Within MACE-MPA-0 (machine-learned potential), IrPtCo3Al5 (P4mm) is found to have a volume of the unit cell of 126.3 Å³ and a number of atoms in the cell of 10. Cu$_3$InPd$_2$ (P4/mmm, tetragonal) was studied in r2SCAN, where its volume of the unit cell equals 85.39 Å³ and its number of atoms in the cell equals 6. LiWSbO6 (Pna21) was studied in r2SCAN, where its volume of the unit cell (36 atoms) equals 446.4 Å³. AgPdTh$_4$ (I422, tetragonal) was studied in r2SCAN, where its volume of the unit cell (Z = 2) equals 327.2 Å³. HfNi$_2$TiW$_2$ (Imm2, orthorhombic) was studied in r2SCAN, where its volume of the unit cell (12 atoms) equals 184.1 Å³. Cu2Ga3 (P-3m1) was studied in PET-OMAD-S (machine-learned potential), where its volume of the unit cell equals 74.52 Å³ and its number of formula units Z equals 1. AgCa$_2$Mg$_3$ (R$\bar{3}$m, rhombohedral) was studied in PBEsol, where its volume of the unit cell (hexagonal axes) equals 455.6 Å³, its number of formula units Z equals 3 and its volume per atom equals 25.31 Å³. Within PBE, CSi$_7$ (Pm, monoclinic) is found to have a volume of the unit cell of 140.3 Å³ and a number of atoms in the cell of 8. AgMgNa$_4$ (I422, tetragonal) was studied in PBEsol, where its volume of the unit cell equals 346.6 Å³ and its number of atoms in the cell equals 12. S$_2$SeSn$_2$Te (P3m1, trigonal) was studied in vdW-DF3-opt2, where its volume of the unit cell equals 154.5 Å³ and its number of formula units Z equals 1. GaIn$_3$N$_4$ (P3m1, trigonal) was studied in GFN1-xTB (tight binding), where its volume of the unit cell (8 atoms) equals 129.0 Å³. Within PBE, C$_2$NbTa (P$\bar{6}$m2, hexagonal) is found to have a volume of the unit cell of 158.7 Å³ and a number of atoms in the cell of 12. Fe5Ir3 (Cmmm) was studied in r2SCAN, where its volume of the unit cell (16 atoms) equals 211.2 Å³ and its volume per atom equals 13.20 Å³. Within r2SCAN, La2ScNiPt2C4 (Pmm2) is found to have a volume of the unit cell (Z = 8) of 1305 Å³ and a volume per atom of 16.31 Å³. NiAs-type molybdenum mononitride (P6$_3$/mmc, hexagonal) was studied in optB86b-vdW, where its volume of the unit cell equals 40.20 Å³ and its number of formula units Z equals 2. Within r²SCAN+D3(BJ), Be$_3$S$_2$Se (C2/m, monoclinic) is found to have a volume of the unit cell (Z = 4) of 397.2 Å³. Al$_6$Ir$_5$Rh (Cmmm, orthorhombic) was studied in PBEsol, where its volume of the unit cell (24 atoms) equals 319.7 Å³ and its volume per atom equals 13.32 Å³. Within PBE, ErNi6Ge4Si2 (P6/mmm) is found to have a volume of the unit cell of 175.4 Å³, a number of atoms in the cell of 13 and a volume per atom of 13.49 Å³. AsBaCo$_2$P (I4mm, tetragonal) was studied in PBEsol, where its volume of the unit cell (Z = 2) equals 180.9 Å³. Within PET-OMat-S (machine-learned potential), Fe2N (P-3m1) is found to have a volume of the unit cell of 28.58 Å³ and a number of atoms in the cell of 3. Ba$_2$SnZn (P2$_1$/m, monoclinic) was studied in r2SCAN, where its volume of the unit cell (Z = 2) equals 306.0 Å³. Within r2SCAN, Co$_4$Pd$_5$ (I4/mmm, tetragonal) is found to have a volume of the unit cell of 240.3 Å³, a number of formula units Z of 2 and a volume per atom of 13.35 Å³. Within PET-OMat-S (machine-learned potential), O$_4$WY (Cmmm, orthorhombic) is found to have a volume of the unit cell (12 atoms) of 162.4 Å³. Within r²SCAN+D3(BJ), HfS$_6$SnZr (R3, rhombohedral) is found to have a volume of the unit cell (hexagonal axes, Z = 3) of 619.1 Å³. PbSSeSr (P4/mmm, tetragonal) was studied in r2SCAN, where its volume of the unit cell (Z = 1) equals 114.8 Å³. O$_4$Pr$_2$S$_3$Y$_2$ (Amm2, orthorhombic) was studied in r2SCAN, where its volume of the unit cell equals 400.2 Å³ and its number of formula units Z equals 2. Ge$_7$Sn (P3m1, trigonal) was studied in GFN1-xTB (tight binding), where its volume of the unit cell equals 201.8 Å³ and its number of formula units Z equals 1. Within HSE06, AlAs$_4$Ga$_2$In (I$\bar{4}$2m, tetragonal) is found to have a volume of the unit cell of 387.5 Å³ and a number of formula units Z of 2. Within PBEsol, Mo$_3$TaTi$_2$ (I4/mmm, tetragonal) is found to have a volume of the unit cell (24 atoms) of 376.0 Å³. Within HISS, Bi$_4$HgIn$_4$Se (R3m, rhombohedral) is found to have a volume of the unit cell (hexagonal axes) of 1077 Å³ and a number of atoms in the cell of 30. zinc-blende NbN (F-43m) was studied in LDA, where its volume of the unit cell (8 atoms) equals 103.6 Å³ and its volume per atom equals 12.95 Å³. defect stannite ZnGa2Se4 (I-42m) was studied in r2SCAN, where its volume of the unit cell (14 atoms) equals 336.3 Å³.